Simulation summary

At the DFT (PBE) level, OsReDy2B4 (#31) shows a volume of 13 Å^3/atom.